First-principles data

r²SCAN predicts that melt-quenched amorphous Mo$_{0.58}$N$_{0.24}$Si$_{0.12}$B$_{0.06}$ (remark: a learned potential made the glass; this method failed its lab check) has a total thermal conductivity (100 K) of 1.69 W/(m K), a total thermal conductivity (150 K) of 2.40 W/(m K), a total thermal conductivity (200 K) of 3.07 W/(m K), a total thermal conductivity (250 K) of 3.73 W/(m K), a total thermal conductivity (400 K) of 5.75 W/(m K) and a total thermal conductivity (500 K) of 7.13 W/(m K). r²SCAN predicts that a-Zr$_{0.47}$Cu$_{0.31}$Al$_{0.13}$Ni$_{0.09}$ (remark: a learned potential made the glass; this method failed its lab check) has a total thermal conductivity (600 K) of 9.05 W/(m K). r²SCAN predicts that a-Ni-W-B-P (30 at.% W, 20 at.% B and 10 at.% P, balance Ni) (remark: a learned potential made the glass; this method failed its lab check) has a total thermal conductivity (100 K) of 1.75 W/(m K), a total thermal conductivity (150 K) of 2.47 W/(m K), a total thermal conductivity (200 K) of 3.15 W/(m K), a total thermal conductivity (250 K) of 3.82 W/(m K), a total thermal conductivity (400 K) of 5.84 W/(m K) and a total thermal conductivity (500 K) of 7.20 W/(m K). r²SCAN gives a-Zr$_{0.79}$Nb$_{0.21}$ (remark: a learned potential made the glass; some cells are partly ordered; this method failed its lab check) a total thermal conductivity (600 K) of 11.7 W/(m K).